SnZnS2 [P63mc] was studied in rVV10, where its conventional cell volume equals 194.6 Å³ and its number of formula units Z equals 2.